DFT results

With r²SCAN, we obtain for Ag3Ga3Sr (space group R-3m, No. 166) a ⟨q_Bader⟩(Sr) of 1.40 e, a ⟨q_Bader⟩(Ag) of -0.36 e and a ⟨q_Bader⟩(Ga) of -0.11 e.
With r²SCAN, we obtain for orthorhombic perovskite F3NaZn a ⟨q_Bader⟩(Na) of 0.91 e, a ⟨q_Bader⟩(Zn) of 1.51 e and a ⟨q_Bader⟩(F) of -0.81 e.
With r²SCAN, we obtain for Pd9Y2Zr (space group P4/mmm, No. 123) a ⟨q_Bader⟩(Y) of 1.73 e, a ⟨q_Bader⟩(Zr) of 1.82 e and a ⟨q_Bader⟩(Pd) of -0.59 e.
With r²SCAN, we obtain for CaCuLaS3 (space group Pnma, No. 62) a ⟨q_Bader⟩(Ca) of 1.54 e, a ⟨q_Bader⟩(La) of 1.88 e, a ⟨q_Bader⟩(Cu) of 0.45 e and a ⟨q_Bader⟩(S) of -1.29 e.
Calculations on Nb2O14Ti5 (space group Cmmm, No. 65) with r2SCAN+U yield a ⟨q_Bader⟩(Ti) of 2.32 e, a ⟨q_Bader⟩(Nb) of 2.86 e and a ⟨q_Bader⟩(O) of -1.24 e.
With r2SCAN+rVV10, we obtain for PbSe2 (space group Pa-3, No. 205) a ⟨q_Bader⟩(Pb) of 0.94 e and a ⟨q_Bader⟩(Se) of -0.47 e.
Calculations on Co3IrP4Y2 (space group P-4m2, No. 115) with r²SCAN yield a ⟨q_Bader⟩(Y) of 1.75 e, a ⟨q_Bader⟩(Co) of -0.08 e, a ⟨q_Bader⟩(Ir) of -0.75 e and a ⟨q_Bader⟩(P) of -0.63 e.
With r2SCAN+rVV10, we obtain for C9H9N3O2S2 (space group P-1) a ⟨q_Bader⟩(C) of 0.14 e, a ⟨q_Bader⟩(H) of 0.12 e, a ⟨q_Bader⟩(O) of -1.38 e, a ⟨q_Bader⟩(N) of -1.05 e and a ⟨q_Bader⟩(S) of 1.77 e.
With r²SCAN, we obtain for Ag6CaGa6 (space group Immm, No. 71) a ⟨q_Bader⟩(Ca) of 1.41 e, a ⟨q_Bader⟩(Ag) of -0.24 e and a ⟨q_Bader⟩(Ga) of 0.00 e.
With r²SCAN, we obtain for Ce2MgN2Se2 (space group C2/m, No. 12) a ⟨q_Bader⟩(Ce) of 2.00 e, a ⟨q_Bader⟩(Mg) of 1.70 e, a ⟨q_Bader⟩(N) of -1.55 e and a ⟨q_Bader⟩(Se) of -1.29 e.
Calculations on Si2YZn4 (space group Cmmm, No. 65) with r²SCAN yield a ⟨q_Bader⟩(Y) of 1.64 e, a ⟨q_Bader⟩(Zn) of 0.03 e and a ⟨q_Bader⟩(Si) of -0.88 e.
Calculations on BaZrBr6 (space group C2/m) with r2SCAN+rVV10 yield a ⟨q_Bader⟩(Ba) of 1.62 e, a ⟨q_Bader⟩(Zr) of 2.28 e and a ⟨q_Bader⟩(Br) of -0.65 e.